Computed values

| Formula | Symmetry | Case | Theory | Remark | Result |
|---|---|---|---|---|---|
| Tl2AgI3 | R-3, #148 | - | r²SCAN+rVV10 | - | root-mean-square displacement of Tl along one axis at 298 K 0.192 Å; root-mean-square displacement of Ag along one axis at 298 K 0.208 Å; root-mean-square displacement of I along one axis at 298 K 0.159 Å |
| Sr-terminated SrZrO3(101)/RuAl(110) interface | - | - | r²SCAN+rVV10 | this method failed a lab check: a work of adhesion's change between two substrates | work of separation (WoS) 1.13 J/m^2; effective work of adhesion min(W_sep, 2γ_metal) 1.13 J/m^2; wetting angle 126 degrees |
| YPd4Au3 | Pmma | - | DFT (r2SCAN) | - | resistivity × MFP, worst axis 33.9 ×10⁻¹⁶ Ω m² |
| Y2PdAl8(113) | P4/mmm, #123 | terminated by 2 Al, with YAl beneath | DFT (r2SCAN) | - | surface energy 1.27 J/m^2 |
| AgRhF6 | P-1 | - | DFT (r2SCAN) | - | Bader partial charge averaged over Ag sites 1.26 e; Bader partial charge averaged over Rh sites 2.09 e; Bader partial charge averaged over F sites -0.56 e |
| KZn2(BO3)Cl2 | R32 | O vacancy, in the growth that favours it most | r²SCAN with HSE06 band edges | further charges may be stable | energy of formation for net charge +2 with the electron chemical potential at the VBM -2.47 eV; energy of formation for net charge +1 with the electron chemical potential at the VBM 0.12 eV; energy of formation for net charge 0 with the electron chemical potential at the VBM 1.97 eV |
| Hf3Se2 | I4/mmm, #139 | - | r²SCAN+rVV10 | - | bulk modulus B_0 69 GPa |
| Ba3As4O | P21/c, #14 | - | r²SCAN+rVV10 | - | bulk modulus B_0 34 GPa |